Computed values

compound	symmetry	method	largest atomic moment [μB]	magnetisation [T]	size of the spin polarisation at Fermi level [%]
Cr1 Ge2 V1	C2/m, #12	r2SCAN	2.94	0.00	0.00